Computed values

K2CuMn2(SH)S3 (space group Cm) / a study of an altermagnet's splitting in HSE06 (with r2SCAN's k-mesh correction) (remark: from a coarse k-mesh) / HSE06 mean altermagnetic band splitting: 0.097 eV
cadmium manganese selenide CdMn₃Se₄ (space group Pmma) / HSE06 / HSE06 mean altermagnetic band splitting: 0.103 eV
MoBr2F2 (space group Cmce) / HSE06 / HSE06 mean altermagnetic band splitting: 0.109 eV